Calculated properties

DFT (r2SCAN) run on Rh₂Te₃ (R3̄, rhombohedral) finished: unit cell volume (hexagonal axes) = 700.8 Å³, number of atoms in the cell = 30
DFT-PBEsol run on Cs₂Hg₂Te₃ (C2/m, monoclinic) finished: unit cell volume = 578.3 Å³, number of atoms in the cell = 14
MACE-MPA-0 (machine-learned potential) run on TlGaPAs (I4̄m2, tetragonal) finished: unit cell volume = 820.9 Å³, number of atoms in the cell = 32, volume per atom = 25.65 Å³
DFT (r2SCAN) run on Cs₂Pb₂Ti₂O₇ (P3̄m1, trigonal) finished: unit cell volume = 277.3 Å³, number of atoms in the cell = 13
r2SCAN+rVV10 run on Y₄RuZn₃ (P4/mmm, tetragonal) finished: unit cell volume = 172.6 Å³, number of atoms in the cell = 8
rev-vdW-DF2 run on WTe₂ (R3m, rhombohedral) finished: unit cell volume (hexagonal axes, Z = 3) = 231.1 Å³
DFT (r2SCAN) run on K₃BaCu₇S₆ (C2/m, monoclinic) finished: unit cell volume (34 atoms) = 725.6 Å³
r2SCAN+rVV10 run on YThAs₂ (I4₁/amd, tetragonal) finished: unit cell volume (Z = 4) = 412.8 Å³, volume per atom = 25.80 Å³
PET-MAD-S 1.6 (machine-learned potential) run on Pb4SnSe5 (I4/mmm) finished: unit cell volume (20 atoms) = 583.5 Å³, volume per atom = 29.17 Å³
SOGGA run on BeCu₂GeSe₂S₂ (C2, monoclinic) finished: unit cell volume (16 atoms) = 289.7 Å³
DFT (r2SCAN) run on HfTa₂W₂C₅ (Imm2, orthorhombic) finished: unit cell volume = 220.9 Å³, number of atoms in the cell = 20, volume per atom = 11.04 Å³
rVV10 run on Sn₆H₁₆O₄P₂ (P1̄, triclinic) finished: unit cell volume (28 atoms) = 421.2 Å³
SevenNet-0+D3(BJ) (machine-learned potential) run on InAl₂As₂Bi (Pm, monoclinic) finished: unit cell volume (12 atoms) = 322.0 Å³, volume per atom = 26.83 Å³
HISS+SOC run on MgSc₂HfN₄ (P2/m, monoclinic) finished: unit cell volume (8 atoms) = 89.05 Å³
BEEF-vdW run on Au₄Ge (I4/m, tetragonal) finished: unit cell volume = 187.8 Å³, number of formula units Z = 2
DFT (r2SCAN) run on BaSb₃ (P2₁/c, monoclinic) finished: unit cell volume = 597.9 Å³, number of atoms in the cell = 16